First-principles data

When monoclinic HfZrFeGe₂ [C2/m, no. 12] is calculated with r2SCAN meta-GGA, the stiffness coefficient c46 is 2.5 GPa.

When Ag2CdGeS4 [I-42m] is calculated with r2SCAN meta-GGA, the stiffness coefficient c11 is 74.9 GPa, the stiffness coefficient c12 is 56.3 GPa, the stiffness coefficient c13 is 54.0 GPa, the stiffness coefficient c33 is 77.7 GPa, the stiffness coefficient c44 is 20.0 GPa and the stiffness coefficient c66 is 25.3 GPa.

We ran r2SCAN+rVV10 on BaSrMgS3 [Pnma] and found that its stiffness coefficient c11 is 85.1 GPa, its stiffness coefficient c12 is 34.2 GPa, its stiffness coefficient c13 is 34.1 GPa, its stiffness coefficient c22 is 92.1 GPa, its stiffness coefficient c23 is 26.7 GPa and its stiffness coefficient c33 is 84.8 GPa.

We ran r2SCAN meta-GGA on rhombohedral Li₂ReO₃ [R3̄c, no. 167] and found that its stiffness coefficient c11 is 302 GPa, its stiffness coefficient c12 is 92.7 GPa, its stiffness coefficient c13 is 96.2 GPa, its stiffness coefficient c33 is 394 GPa, its stiffness coefficient c44 is 117 GPa and its stiffness coefficient c14 is -29.6 GPa.

When monoclinic C₃H₇ClFN [P2₁/c, no. 14] is calculated with r2SCAN+rVV10, the stiffness coefficient c11 is 31.8 GPa, the stiffness coefficient c12 is 15.3 GPa, the stiffness coefficient c13 is 15.8 GPa, the stiffness coefficient c22 is 15.7 GPa, the stiffness coefficient c23 is 12.3 GPa and the stiffness coefficient c33 is 40.5 GPa.

We ran r2SCAN meta-GGA on monoclinic yttrium oxide hydroxide (YO(OH)) [P2₁/m, no. 11] and found that its stiffness coefficient c11 is 193 GPa, its stiffness coefficient c12 is 79.2 GPa, its stiffness coefficient c13 is 87.4 GPa, its stiffness coefficient c22 is 192 GPa, its stiffness coefficient c23 is 59.3 GPa and its stiffness coefficient c33 is 210 GPa.

We ran r2SCAN meta-GGA on orthorhombic ordered YSe₀.₇₅S₀.₂₅ [Cmmm, no. 65] and found that its stiffness coefficient c11 is 137 GPa, its stiffness coefficient c12 is 26.1 GPa, its stiffness coefficient c13 is 91.3 GPa, its stiffness coefficient c22 is 196 GPa, its stiffness coefficient c23 is 28.9 GPa and its stiffness coefficient c33 is 136 GPa.

We ran r2SCAN meta-GGA on WMo2 [Fmmm] and found that its stiffness coefficient c44 is 170 GPa, its stiffness coefficient c55 is 120 GPa and its stiffness coefficient c66 is 122 GPa.

When triclinic C₂H₈AgN₂O₄Re [P1̄, no. 2] is calculated with r2SCAN+rVV10, the stiffness coefficient c44 is 16.3 GPa, the stiffness coefficient c55 is 7.5 GPa, the stiffness coefficient c66 is 7.4 GPa, the stiffness coefficient c14 is -1.7 GPa, the stiffness coefficient c15 is -1.5 GPa and the stiffness coefficient c16 is 4.7 GPa.

When orthorhombic CuAu₆Al₂ [Fmmm, no. 69] is calculated with r2SCAN meta-GGA, the stiffness coefficient c44 is 41.1 GPa, the stiffness coefficient c55 is 13.6 GPa and the stiffness coefficient c66 is 44.1 GPa.

When Sr8MgPt2 [C2/m] is calculated with r2SCAN meta-GGA (remark: elastically unstable), the stiffness coefficient c46 is 1.0 GPa.

We ran r2SCAN meta-GGA on RuTeSe [P213] and found that its stiffness coefficient c11 is 288 GPa, its stiffness coefficient c12 is 52.0 GPa and its stiffness coefficient c44 is 75.6 GPa.

When SmHP4O12 [P-1] is calculated with r2SCAN meta-GGA, the stiffness coefficient c44 is 30.1 GPa, the stiffness coefficient c55 is 39.7 GPa, the stiffness coefficient c66 is 23.9 GPa, the stiffness coefficient c14 is -5.0 GPa, the stiffness coefficient c15 is -3.9 GPa and the stiffness coefficient c16 is -15.5 GPa.

We ran r2SCAN meta-GGA on orthorhombic cesium sulphate (Cs₂SO₄) [Pnma, no. 62] and found that its stiffness coefficient c11 is 38.5 GPa, its stiffness coefficient c12 is 19.2 GPa, its stiffness coefficient c13 is 18.8 GPa, its stiffness coefficient c22 is 46.6 GPa, its stiffness coefficient c23 is 19.7 GPa and its stiffness coefficient c33 is 43.1 GPa.

We ran r2SCAN meta-GGA on monoclinic Ni₈Rh₂Zn [C2/m, no. 12] and found that its stiffness coefficient c44 is 137 GPa, its stiffness coefficient c55 is 63.7 GPa, its stiffness coefficient c66 is 134 GPa, its stiffness coefficient c15 is -24.0 GPa, its stiffness coefficient c25 is 1.8 GPa and its stiffness coefficient c35 is 18.9 GPa.

We ran r2SCAN meta-GGA on orthorhombic Mn₂FeB₂ [Cmmm, no. 65] and found that its stiffness coefficient c44 is 131 GPa, its stiffness coefficient c55 is 184 GPa and its stiffness coefficient c66 is 146 GPa.